crystal; space group; method; remark; result
SrCaTi2O6; P4/mmm; LDA; -; "cell volume (10 atoms) 112.9 Å³; volume per atom 11.29 Å³"
Cs3Br2; R-3m; vdW-DF3-opt2; -; volume of the unit cell (hexagonal axes, Z = 3) 873.1 Å³
C17H13F3O5S; P-1; rVV10; -; "cell volume 788.1 Å³; number of atoms in the cell 78"
BaSr3Fe6O12Te2; C2/m; r²SCAN; -; "conventional cell volume 960.0 Å³; number of formula units Z 2; volume per atom 20.00 Å³"
CaSc2Te4; R-3m; r²SCAN; -; cell volume V (hexagonal axes, 21 atoms) 661.7 Å³
gamma′-TiCo3; -; r²SCAN; -; cell volume (4 atoms) 46.16 Å³
β-CdP2; P43212; r²SCAN; -; "unit-cell volume 559.4 Å³; number of atoms in the cell 24"
Pd2S3Cl; C2/m; r2SCAN+rVV10; -; cell volume (24 atoms) 472.8 Å³
In2Ga3AuBi6; P3m1; PET-OMAD-S (machine-learned potential); -; unit cell volume (Z = 1) 404.0 Å³
lithium tetrachlorogallate; I-4; GGA-PBEsol; doubtful: two programs disagree under PBEsol; "unit cell volume (12 atoms) 325.6 Å³; volume per atom 27.13 Å³"
MgTi5Ir6; Immm; r²SCAN; -; volume of the unit cell (Z = 2) 357.4 Å³
hafnium silicate; F-43m; LDA; -; cell volume V (24 atoms) 546.4 Å³
As2Te3; P21/c; r2SCAN+rVV10; -; conventional cell volume (Z = 4) 617.0 Å³
Pb3Hg3SeTe5; Cm; GGA-PBEsol; -; "unit-cell volume 827.6 Å³; number of formula units Z 2"
Fe3CoNi; Cmcm; GGA-PBEsol; -; "volume of the conventional unit cell 218.4 Å³; number of atoms in the cell 20"
ZrRu3B; Pm-3m; MS2; -; "unit cell volume (5 atoms) 68.52 Å³; volume per atom 13.70 Å³"
Hf2ZrTaSi2; Fmm2; MACE-MPA-0 (machine-learned potential); -; "volume of the unit cell (24 atoms) 436.7 Å³; volume per atom 18.20 Å³"
V4Mn3AgO12; C2/m; PBE+U; -; cell volume (Z = 2) 422.8 Å³
Cd5SSe2Te2; R3m; PET-OMAD-S+D3(BJ) (machine-learned potential); -; "unit-cell volume (hexagonal axes, 30 atoms) 862.2 Å³; volume per atom 28.74 Å³"
MgZn2Be2Te5; I-4m2; r²SCAN; -; volume of the unit cell (Z = 6) 1623 Å³
ilmenite TiNiO3; R-3; GGA-PBEsol; not the ground state; cell volume V (hexagonal axes, Z = 6) 293.7 Å³
NbW2B6; R-3m; PET-MAD-S 1.6 (machine-learned potential); -; volume of the unit cell (hexagonal axes, 27 atoms) 241.4 Å³
TiV2Ru; F-43m; r²SCAN; -; unit cell volume (Z = 4) 221.0 Å³
TaNiSi4; R-3m; r2SCAN+rVV10; -; "unit cell volume (hexagonal axes, 18 atoms) 263.8 Å³; volume per atom 14.66 Å³"
NaLiTa2O6; R32; MACE-MPA-0+D3(BJ) (machine-learned potential); -; "volume of the conventional unit cell (hexagonal axes) 341.6 Å³; number of formula units Z 3; volume per atom 11.39 Å³"
HoY2N3; P-3m1; r²SCAN; -; "unit-cell volume 87.24 Å³; number of formula units Z 1"
cadmium aluminate; Pnma; GGA-PBE; -; conventional cell volume (Z = 4) 304.8 Å³
silver phosphide; P63/mmc; GGA-PBEsol; -; "cell volume (8 atoms) 135.9 Å³; volume per atom 16.99 Å³"
c-hafnium oxide; -; LDA; -; "volume of the unit cell 124.2 Å³; number of atoms in the cell 12"
wurtzite indium phosphide; P63mc; PET-OMat-S+D3(BJ) (machine-learned potential); -; "conventional cell volume 102.3 Å³; number of formula units Z 2"
Sn2VO6; Pmn21; r2SCAN+U+rVV10; -; "conventional cell volume 202.9 Å³; number of formula units Z 2"
Fe6Ga; C2/m; r²SCAN; -; "unit-cell volume 167.2 Å³; number of formula units Z 2; volume per atom 11.94 Å³"